Simulation summary

orthorhombic MgCaGe in #62, Mg self-interstitial, in the growth limit that most favours this defect / r2SCAN with HSE06 band edges (remark: further charges may be stable) / midgap formation energy: 2.93 eV
NaCl-type cadmium sulphide, vacant Cd site, in the growth limit that most favours this defect / r2SCAN with HSE06 band edges (remark: further charges may be stable) / midgap formation energy: 1.47 eV
zinc(II) oxide (ZnO), Na substituting for Zn, in the growth limit that most favours this defect / r2SCAN with HSE06 band edges (remark: further charges may be stable) / midgap formation energy: 1.03 eV
rhombohedral InSiTe in #166, Sb substituting for Te, in the growth limit that most favours this defect / r2SCAN+rVV10 with HSE06 band edges / midgap formation energy: 0.66 eV
skutterudite cobalt triarsenide, Te substituting for As, in the growth limit that most favours this defect / r2SCAN with HSE06 band edges (remark: further charges may be stable) / midgap formation energy: 1.04 eV
monoclinic hafnia in #14, Na in an interstitial position, in the growth limit that most favours this defect / r2SCAN with HSE06 band edges (remark: further charges may be stable) / midgap formation energy: 1.11 eV
tetragonal Au2Sr4BaO8 in #139, vacant Ba site, in the growth limit that most favours this defect / r2SCAN with HSE06 band edges (remark: further charges may be stable) / midgap formation energy: 1.11 eV
stannite-type SnHgCu2S4, Hg-on-Cu antisite defect, in the growth limit that most favours this defect / r2SCAN with HSE06 band edges (remark: further charges may be stable) / midgap formation energy: 0.16 eV
monoclinic Pd5Sr6O15 in #5, H in an interstitial position, chemical potentials set by the host's decomposition products / r2SCAN with HSE06 band edges / midgap formation energy: 0.50 eV
monoclinic CdCu2GeTeS3 in #8, Al substituting for Ge, in the growth limit that most favours this defect / r2SCAN with HSE06 band edges / midgap formation energy: 0.61 eV
monoclinic Be2MgTe3 in #9, Li substituting for Mg, in the growth limit that most favours this defect / r2SCAN+rVV10 with HSE06 band edges / midgap formation energy: -0.19 eV
BaAgAs in P63/mmc, Ag on Ba's site, in the growth that favours it most / r2SCAN+rVV10 with HSE06 band edges / midgap formation energy: 0.79 eV
monoclinic sodium zinc phosphate (NaZnPO4) in #14, O self-interstitial, in the growth limit that most favours this defect / r2SCAN with HSE06 band edges / midgap formation energy: 2.80 eV
Ga4As3P in P-43m, O on As's site, in the growth that favours it most / r2SCAN with HSE06 band edges / midgap formation energy: 2.42 eV
monoclinic hafnium triselenide (HfSe3) in #11, S substituting for Se, Wyckoff position 2e (0.74, 0.25, 0.45), at the chemical potential limit most favorable to the defect / r2SCAN+rVV10 with HSE06 band edges / midgap formation energy: 0.05 eV
monoclinic antimony(III) sulfate (Sb2(SO4)3) in #14, N substituting for O, Wyckoff position 4e (0.16, 0.56, 0.4), at the chemical potential limit most favorable to the defect / r2SCAN with HSE06 band edges / midgap formation energy: 2.17 eV
tetragonal CuCaSF in #129, H in an interstitial position, in the growth limit that most favours this defect / r2SCAN with HSE06 band edges / midgap formation energy: 2.44 eV
tetragonal MgCu2SiS4 in #121, vacant S site, in the growth limit that most favours this defect / r2SCAN with HSE06 band edges / midgap formation energy: 2.48 eV
tetragonal cadmium diarsenide (CdAs2) in #98, C substituting for As, in the growth limit that most favours this defect / r2SCAN+rVV10 with HSE06 band edges / midgap formation energy: 3.21 eV
monoclinic SnHgCu2Se3S in #8, Al substituting for Sn, in the growth limit that most favours this defect / r2SCAN with HSE06 band edges / midgap formation energy: 0.88 eV
tetragonal cuprous sulfide (Cu2S) in #96, Li in an interstitial position, in the growth limit that most favours this defect / r2SCAN with HSE06 band edges / midgap formation energy: 1.28 eV
orthorhombic SnBa3TeS4 in #63, Sn-on-Ba antisite defect, 4c site (0, 0.05, 0.25), most favorable growth conditions for this defect / r2SCAN+rVV10 with HSE06 band edges (remark: further charges may be stable; From another starting structure this defect rearranged the whole cell, so a lower form exists, its energies are upper limits, and its levels may be wrong) / midgap formation energy: 0.64 eV
chalcopyrite copper indium diselenide, Se self-interstitial, in the growth limit that most favours this defect / r2SCAN with HSE06 band edges / midgap formation energy: 1.88 eV
orthorhombic ZnMg3O4 in #65, Li substituting for Mg, Wyckoff position 2a at (0, 0, 0), chemical potentials most favourable to the defect / r2SCAN with HSE06 band edges (remark: further charges may be stable) / midgap formation energy: -0.43 eV
tetragonal CdBeSi2P4 in #82, Al substituting for Si, 2b position, fractional coordinates 0, 0, 0.5, optimal growth conditions for forming the defect / r2SCAN with HSE06 band edges / midgap formation energy: 0.10 eV
tetragonal BeCd4Se5 in #82, Li substituting for Cd, in the growth limit that most favours this defect / r2SCAN+rVV10 with HSE06 band edges / midgap formation energy: 0.20 eV
BeTe in F-43m, I on Te's site, in the growth that favours it most / r2SCAN with HSE06 band edges (remark: further charges may be stable) / midgap formation energy: 1.37 eV
monoclinic TiGeO4 in #14, N substituting for O, Wyckoff position 4e (0.35, 0.7, 0.66), at the chemical potential limit most favorable to the defect / r2SCAN with HSE06 band edges / midgap formation energy: 2.73 eV
HgCdTe2 in Pmn21, interstitial Cd, in the growth that favours it most / r2SCAN+rVV10 with HSE06 band edges (remark: further charges may be stable) / midgap formation energy: 1.35 eV
Cu2MgSiTeSe3 in Cm, F on Se's site, site 2a at 0.89 0 0.74, in the growth that favours it most / r2SCAN with HSE06 band edges / midgap formation energy: 2.12 eV
orthorhombic Mg3Cs4H10 in #64, vacant Mg site, 8f position, fractional coordinates 0, 0.12, 0.84, with the compound's decomposition products as reservoirs / r2SCAN with HSE06 band edges / midgap formation energy: 2.14 eV
monoclinic Cu4Na2S3 in #12, Zn substituting for Cu, 4i site at (0.09, 0, 0.01), under the growth conditions most favorable for the defect / r2SCAN with HSE06 band edges (remark: further charges may be stable) / midgap formation energy: 1.16 eV